Simulation summary

Mg2Zn3S4Te (R3m) by r2SCAN meta-GGA => unit-cell volume (hexagonal axes) 677.8 Å³, number of atoms in the cell 30
Sc8InGaAl2N12 (P-1) by r2SCAN meta-GGA => unit-cell volume 259.5 Å³, number of formula units Z 1
Ir3Zn4 (R-3m) by DFT (PBEsol) => unit-cell volume (hexagonal axes) 307.3 Å³, number of formula units Z 3, volume per atom 14.63 Å³
ZrSeS (P3m1) by r2SCAN meta-GGA => unit-cell volume 76.23 Å³, number of formula units Z 1
WMoN2 (P3m1) by rVV10 => unit-cell volume (4 atoms) 48.50 Å³, volume per atom 12.12 Å³
Lu2TiO5 (C2/c) by DFT (PBE) => unit-cell volume (32 atoms) 411.8 Å³
Ba2ZnTeO6 (Fm-3m) by HSE06 hybrid DFT => unit-cell volume (40 atoms) 539.6 Å³
Ca(BF4)2 (C2/c) by r2SCAN meta-GGA => unit-cell volume 676.3 Å³, number of atoms in the cell 44, volume per atom 15.37 Å³